Simulation summary

CrF6Li3 (R-3); r²SCAN+U; density: 3.11 g/cm³
BrSe2Tl2 (I4/mmm); r²SCAN+rVV10, from the optical spectrum; plasma energy of the free electrons: 5.68 eV
As2Ga2O7Rb2 (P-3m1); HSE; net moment: 0.0 μB/atom
FeO8TaV2 (P1); r²SCAN+U; density: 6.13 g/cm³; energy above competing phases: 21 meV/atom
Ta3C2N (R-3m); GGA-PBE; calculated band gap: 0.0 eV
AlPt2Sc (Cmcm); GGA-PBE; density: 11.79 g/cm³; energy above competing phases: 22 meV/atom; cohesive energy: 5.76 eV/atom; states at Fermi level: 0.51 per eV per atom
Bi2SeTe2, sheet, two layers, parallel, Te over Bi; MS2 (remark: doubtful); electron affinity: 5.2 eV
Cu3InNi3Sn (Pmm2); r²SCAN; density of states within about 0.2 eV of the Fermi level: 0.641 states/eV per atom; spin polarisation near the Fermi level: -34.69 %; largest spin moment on one atom: 0.417 μB
ordered Ta0.5Nb0.5SeCl (Pmn2_1); optB86b-vdW; volume: 21 Å³/atom
B6N5P (Cm), ε_biax = -1.5% in the (001) plane; rev-vdW-DF2 (remark: doubtful: the result may have an error that comes from the set-up or the analysis); strain normal to the (001) plane: 4.009 %
Ge2Zr (Cmcm); GGA-PBE; calculated band gap: 0.0 eV; vs expt.: band gap = 0 eV (oC12 (ZrSi2), a metal, no gap)
CaGaLi (Pnma), wavelength: 350, thickness: 10; GGA-PBEsol; least plasma energy over polarisations: 3.42 eV; ratio of the second-greatest to the greatest of the three principal plasma energies: 0.99; reflectance at 350 nm: 38 %; plasmonic quality −ε1/ε2 at 350 nm: 0.34; lightness L*: 86; redness a*: -1